Formula; Space group; Theory; Result
Mn3Pd; P6_3/mmc; r²SCAN; "modulus of rigidity 55 GPa; E 140 GPa"
AuNSr2; Cmcm; r²SCAN; "solar absorptance of an opaque sample 62 %; T_vis of a 10 nm film 40 %; hyperbolic bandwidth 0.19 eV; absorptive part ε2 of the interband dielectric function averaged from 800 to 2500 nm 6.5"